{"compound": "KMg2Cd2As3", "space_group": "R-3m", "method": "HSE06", "computed minimum direct band gap [eV]": 0.88, "computed band gap with SOC [eV]": 0.79}
{"compound": "Ba2SnTe3", "space_group": "C2/c", "method": "r²SCAN with spin–orbit coupling", "intrinsic S(900 K) along the σ_max axis [μV K⁻¹]": -1022, "zero-doping Seebeck coefficient at 900 K in the second most conductive principal direction [μV K⁻¹]": -752, "S (undoped, third-best conducting axis, 900 K) [μV K⁻¹]": -369}
{"compound": "HgGaTeI", "space_group": "P3m1", "system": "sheet, 1 layer", "method": "mBEEF", "remark": "doubtful", "E_vac − E_VBM [eV]": 5.90}
{"compound": "Bi₅AgS₈", "space_group": "No. 216", "method": "r²SCAN and r²SCAN+rVV10", "ωLO,max [1/cm]": 278}
{"compound": "Sc₃SbN₂", "space_group": "No. 194", "method": "r2SCAN", "ρλ product along the least favorable axis [×10⁻¹⁶ Ω m²]": 22.4}
{"compound": "In₄RhIr₃", "space_group": "No. 139", "method": "HSE06", "density of electronic states g(E) within roughly 0.4 eV on either side of the Fermi level [states/eV per atom]": 0.357}
{"compound": "2-MnP4", "space_group": "P-1", "method": "r²SCAN with spin–orbit coupling", "remark": "The undoped crystal's own electrons and holes change the coefficient by 10 μV/K or more up to 10¹⁸ per cm³ at 600 K and up to 10²⁰ at 900 K, and the second set's often at heavier doping and lower temperature too. Those values, of which some even have their sign reversed, hang on the gap, and on giving electrons and holes the same relaxation time. r2SCAN usually makes a gap too narrow. HSE06 gives these bands a gap of 1.52 eV", "electrical conductivity per relaxation time σ/τ of the undoped material in its most conductive direction at 300 K [×10¹⁸ per Ω m s]": 1.8e-05, "electrical conductivity per relaxation time σ/τ of the undoped material in its most conductive direction at 600 K [×10¹⁸ per Ω m s]": 0.026, "electrical conductivity per relaxation time σ/τ of the undoped material in its most conductive direction at 900 K [×10¹⁸ per Ω m s]": 0.39, "second-largest eigenvalue of the σ/τ tensor at zero doping and 300 K [×10¹⁸ per Ω m s]": 1e-05, "second-largest eigenvalue of the σ/τ tensor at zero doping and 600 K [×10¹⁸ per Ω m s]": 0.020, "second-largest eigenvalue of the σ/τ tensor at zero doping and 900 K [×10¹⁸ per Ω m s]": 0.34}
{"compound": "ThSn2", "space_group": "Cmcm", "method": "r²SCAN+rVV10, for the best-conducting or the mean polarisation", "remark": "above a zero of ε1 at 2.32 eV that is too damped to count", "energy ħω_pl of the lowest plasma resonance (highest-conductivity or mean polarisation) [eV]": 14.02}
{"compound": "SnTiF₆", "space_group": "No. 225", "method": "HSE06", "computed VBM–CBM gap [eV]": 3.92}
{"compound": "ZrTaN", "space_group": "P3m1", "method": "r2SCAN", "density [g/cm3]": 10.81, "formation energy with respect to competing phases [meV per atom]": 142, "cohesive energy [eV/atom]": 7.28, "DOS(EF) [per eV per atom]": 0.22}
{"compound": "La3Zn8Ga3", "space_group": "C2/m", "method": "r2SCAN", "ρλ product along the least favorable axis [×10⁻¹⁶ Ω m²]": 35.4}
{"compound": "AlGa₂As₂Sb", "space_group": "No. 156", "method": "M06-SX", "computed direct gap Eg,dir [eV]": 0.430}
{"compound": "AlB4N4P", "space_group": "R3m", "method": "PBEsol", "θD from the mean sound velocity [K]": 1195}
{"compound": "sodium tetrabromogallate", "space_group": "No. 62", "system": "neutral V_{Br} defect (site 2 of 3), 24-atom cell", "method": "DD-RSH-CAM", "computed HOMO-LUMO energy gap ΔEHL [eV]": 3.330, "total spin moment per cell [μ_B]": 1, "highest spin moment of any atom [μ_B]": 0.283}
{"compound": "Hg₂Tl₂RbCsS₄", "space_group": "No. 3", "method": "HSE06", "average volume per atom [Å^3/atom]": 38.7}
{"compound": "SnGeTe3", "space_group": "P-31m", "system": "at 600 K", "method": "r²SCAN+rVV10", "frequency at 50% cumulative lattice thermal conductivity [1/cm]": 28, "frequency at 90% cumulative lattice thermal conductivity [1/cm]": 61}